Computed values

CsCl-type PdBe by LDA → cell volume (Z = 1) 21.32 Å³
α-quartz SiO2 (P3121) by r²SCAN → cell volume 113.9 Å³, number of atoms in the cell 9
MgZrNi2 (Fm-3m) by LDA → cell volume 227.0 Å³, number of atoms in the cell 16
B-V2O5 by r2SCAN+rVV10 → cell volume 281.7 Å³, number of formula units Z 4